* B7N4P3 in I-4m2: PBEsol conventional cell volume 226.2 Å³, number of atoms in the cell 28
* SrLaAlTiO6 in P4mm: r2SCAN unit cell volume 114.4 Å³, number of atoms in the cell 10, volume per atom 11.44 Å³
* Ba<sub>2</sub>Sr<sub>5</sub>V<sub>2</sub>O<sub>11</sub> in #139: r2SCAN+U conventional cell volume 618.8 Å³, number of atoms in the cell 40, volume per atom 15.47 Å³
* hcp Ru in P63/mmc: PBEsol conventional cell volume (2 atoms) 26.63 Å³
* TaMoCo4 in F-43m: PBE unit cell volume (24 atoms) 295.9 Å³
* CsRbSbF5 in Amm2: r2SCAN unit cell volume (Z = 4) 646.7 Å³
* Ge2SbBiTe5 in P3m1: LDA cell volume 256.8 Å³, number of formula units Z 1
* BaPbS<sub>2</sub> in #6: PET-OMAD-S (machine-learned potential) unit cell volume 118.4 Å³, number of formula units Z 1
* YZrGe<sub>2</sub> in #31: r2SCAN unit-cell volume 165.3 Å³, number of atoms in the cell 8
* CoNiCuAl<sub>3</sub> in #38: r2SCAN+rVV10 cell volume (Z = 2) 146.6 Å³
* GeIn in #221: SevenNet-0 (machine-learned potential) cell volume (2 atoms) 46.82 Å³, volume per atom 23.41 Å³
* Ta<sub>2</sub>Nb<sub>2</sub>WC<sub>5</sub> in #44: PET-OMat-S (machine-learned potential) cell volume 223.2 Å³, number of formula units Z 2